| crystal | space group | case | experimental value | theory | remark | result |
|---|---|---|---|---|---|---|
| Rb$_{3}$Au$_{7}$ | No. 65 | - | - | r²SCAN with spin–orbit coupling | The undoped crystal's own electrons and holes change the coefficient by 10 μV/K or more up to 10²¹ per cm³ at 300 K, up to 10²¹ at 600 K and up to 10²¹ at 900 K, and the second set's often at heavier doping and lower temperature too. Those values, of which some even have their sign reversed, hang on the overlap, and on giving electrons and holes the same relaxation time. r2SCAN can close a real gap. HSE06 gives these bands no gap | intrinsic σ/τ at 300 K 190 ×10¹⁸ per Ω m s; intrinsic σ/τ at 600 K 190 ×10¹⁸ per Ω m s; intrinsic σ/τ at 900 K 190 ×10¹⁸ per Ω m s |
| Ba2NiRuO6 | Fm-3m | - | - | r²SCAN+U | - | site-resolved magnetic moment (Ni) 1.73 μ_B; site-resolved magnetic moment (Ru) 1.10 μ_B; site-resolved magnetic moment (O) 0.11 μ_B |
| Mg3Ag2Ga9 | Immm | - | - | r2SCAN meta-GGA | - | CIE L* 88; color coordinate a* 0.00; CIE b* -1; C* (CIELAB color) 1 |
| 1T-TiSe$_{2}$ | - | [1$\bar{1}$00], [0001] shear strain component = +1.5% | - | r²SCAN+D3(BJ) | - | ⟨d$_{NN}$⟩ 2.544 Å; shortest bond length from Ti to its first coordination sphere 2.544 Å; d$_{max}$ from Ti to its first coordination shell 2.546 Å |
| RbYbP4O12 | P21/c | - | - | r²SCAN shifted to the HSE06 gap | - | refractive index in the long-wavelength limit 1.55; clamped-ion dielectric permittivity ε(∞) 2.40; 589 nm refractive index 1.56; double refraction at long wavelengths 0.011; Δn at 589 nm 0.012; V-number 110 |
| LaZn$_{3}$Al | No. 107 | - | - | r2SCAN meta-GGA | - | nearest-neighbour bond length d(Zn–Al) 2.52 Å; smallest zinc–zinc separation d$_{min}$ 2.54 Å; nearest-neighbour bond length d(La–Al) 3.32 Å |
| NiCo$_{3}$O$_{8}$ | No. 166 | - | - | r²SCAN+U+rVV10 shifted to the HSE06 gap | - | refractive index in the long-wavelength limit 2.91; clamped-ion dielectric permittivity ε(∞) 8.49; 589 nm refractive index 3.35; double refraction at long wavelengths 0.716; Δn at 589 nm 0.922; energy at which direct absorption first reaches 1 per micrometre 2.41 eV |
| AlRu$_{7}$ | No. 10 | - | - | BEEF-vdW | - | density of states N(E) averaged over approximately E$_{F}$ ± 0.2 eV 1.129 states/eV per atom |
| PdTcF6 | R-3 | - | - | r2SCAN meta-GGA | - | volume 13.4 Å^3/atom |
| Pb(001) on Al2O3(01−12) (corundum structure) | - | - | Pb on Al2O3 (α): work of adhesion = 0.19 J/m² ((0001) face, liquid metal, in Ar + H2, sessile drop contact angle) | r²SCAN+rVV10 | this method failed a lab check: a work of adhesion's change between two substrates | ideal work of separation 0.47 J/m2; work of adhesion (lesser of the work of separation and twice the metal surface energy) 0.47 J/m2; contact angle (CA) 90 deg |
| α-UH2O4 | - | ε_biax = +1% in the (100) plane | - | r2SCAN meta-GGA | - | directionally averaged hole effective mass (harmonic mean) 1.878 m_e; E$_{strain}$ 0.657 meV/atom; ⟨σ$_{∥}$⟩ (tension positive) 0.950 GPa |
| RbMgSbI6 | P312 | at 6 GPa | - | DFT (PBEsol) | - | minimum optical phonon frequency ω$_{min}$ at the Γ point (imaginary modes negative) -38.51 cm⁻¹; mean high-frequency relative permittivity 5.940; static refractive index n(0) averaged over directions 2.437; birefringence Δn (n$_{e}$ − n$_{o}$) -0.085 |
| Cs$_{3}$CePa$_{3}$Se$_{8}$ | No. 166 | - | - | r²SCAN+rVV10 | - | total DOS at the Fermi energy calculated with SOC 0.69 per eV per atom |
| Ba3SnO | Imma | - | - | r²SCAN+rVV10 | - | nearest-neighbour bond length d(Ba–O) 2.72 Å; nearest-neighbour bond length d(Ba–Sn) 3.67 Å |
| Cu$_{2}$Ag$_{7}$ | No. 139 | - | - | r2SCAN meta-GGA | - | ρ × λ (worst axis) 9.07 ×10⁻¹⁶ Ω m² |
| PbPtF$_{6}$ | No. 148 | H at an interstitial site (H$_\text{i}$) | - | the study of a defect (r²SCAN+rVV10, against HSE06's band edges) | - | mid-gap defect formation energy in the most favourable chemical-potential limit 1.03 eV; ΔE$_{form}$(H_i, q = +1) at the VBM -1.58 eV |
| FrK$_{2}$I$_{3}$ | No. 164 | - | - | r²SCAN shifted to the HSE06 gap with spin–orbit coupling | - | refractive index in the long-wavelength limit 1.73; clamped-ion dielectric permittivity ε(∞) 3.01; 589 nm refractive index 1.77; double refraction at long wavelengths 0.009; Δn at 589 nm 0.012; V-number 26 |
| Cu$_{7}$P$_{12}$S$_{9}$Br$_{7}$ | No. 186 | - | - | r2SCAN meta-GGA | - | m$_{e}$* 2.30 m_e |
| Al2TeSe2 | I41md | F on Te's site | - | r²SCAN+rVV10 with HSE06 band edges | - | E(+1/0) - E$_{VBM}$ 1.54 eV; donor ionization energy (+1/0) 1.74 eV; acceptor ionization energy (0/−1) 1.94 eV; E$_{CBM}$ - E(0/−1) 1.35 eV; E(−1/−3) - E$_{VBM}$ 2.87 eV; E$_{CBM}$ - E(−1/−3) 0.41 eV |
| Ta16Os16Ir16Zn15Al | I-43m | - | - | r2SCAN meta-GGA | - | volume 14.8 Å^3/atom |
| ScNi$_{9}$Al$_{2}$ | No. 123 | - | - | r2SCAN meta-GGA | - | ΔE$_{f}$ -0.40 eV atom⁻¹ |
| amorphous IGZO (Ga:In:Zn = 39:39:22) | - | - | - | r²SCAN+rVV10 | a learned potential made the glass | c$_{v}$ (harmonic, 500 K) 0.495 J g⁻¹ K⁻¹; c$_{v}$ (harmonic, 600 K) 0.510 J g⁻¹ K⁻¹ |
| Ba$_{2}$AgB$_{2}$O$_{6}$ | No. 12 | - | - | LAK | doubtful: it includes the strain energy of another functional's geometry | ΔE$_{f}$ -2.54 eV atom⁻¹ |
| Hf$_{3}$CoAl$_{3}$Si$_{2}$ | No. 189 | - | - | r2SCAN meta-GGA | - | plasma frequency 3.09 eV; rms electron group velocity at E$_{F}$ 3.66 ×10⁵ m/s; bulk resistivity × electron mean free path 21.2 ×10⁻¹⁶ Ω m²; minimum plasma frequency 2.78 eV; largest principal value of ω$_{p}$ 3.24 eV; resistivity scaling figure of merit ρλ for the best axis 20.5 ×10⁻¹⁶ Ω m² |
| TaAgZnIn | No. 99 | - | - | r2SCAN meta-GGA | - | minimum optical phonon frequency ω$_{min}$ at the Γ point (imaginary modes negative) 73.93 cm⁻¹ |
| MgAu/zinc sulfide (001) | - | - | - | r2SCAN meta-GGA | - | interface energy -0.13 J/m2 |
| titanium disilicide (010) (Fddd) grown on nickel(111) (Fm$\bar{3}$m) | - | - | - | r²SCAN+rVV10 | - | ideal work of separation 3.94 J/m2; d$_{min}$ (film–substrate) 2.18 Å; contact potential across the interface -0.386 eV |
| Y$_{2}$ScGaO | No. 123 | - | - | r2SCAN meta-GGA | - | imaginary part of the dielectric constant due to interband transitions at 3 eV 9.8; imaginary part of the dielectric constant due to interband transitions at 5 eV 6.6 |
| Sc$_{2}$O$_{2}$S | No. 164 | - | Sc2O2S (hexagonal, P63/mmc): formation enthalpy = -1828 kJ/mol (298 K) | DFT (PBEsol) | - | ΔE$_{f}$ -3.14 eV atom⁻¹ |
| monoclinic EuI$_{2}$ | - | T = 300 K | - | r²SCAN+rVV10 | - | a-axis lattice thermal conductivity of a single 100 nm grain 0.46 W/m-K; grain-interior phonon thermal conductivity parallel to b at 100 nm grain size 0.71 W/m-K; c-axis κ$_{ph}$ within one 100 nm crystallite 0.52 W/m-K |
| Ra$_{3}$ThS$_{7}$ | No. 44 | - | - | r²SCAN+rVV10 | - | electron DOS mass m$_{de}$ 1.7 m_e; effective conduction band density of states (300 K) 5.8e+19 cm⁻³; energy difference between the first and second conduction bands 0.52 eV; m$_{h}$ 2.1 m_e; DOS effective mass m*$_{DOS}$ (holes) 2.4 m_e; effective density of states in the valence band at 300 K 9.4e+19 cm⁻³ |
| MgVRh2 | P4/mmm | - | - | r2SCAN meta-GGA | - | d ln M/d ln V 0.75; incompressibility K 165 GPa |